DFT results

| Formula | Space group | Functional | Result |
|---|---|---|---|
| Zn3Ga2Sn | C2/m, monoclinic | r2SCAN | mean Zn Bader volume 15.3 Å^3; mean Ga Bader volume 19.3 Å^3; mean Sn Bader volume 26.3 Å^3 |
| Rb7NbAs4 | Pmn21 | r2SCAN+rVV10 | energy spacing of the two uppermost valence bands 0.02 eV |